When tetragonal Nb2CN (P4/mmm) is calculated with LAK, the volume of the unit cell (Z = 1) is 45.00 Å³.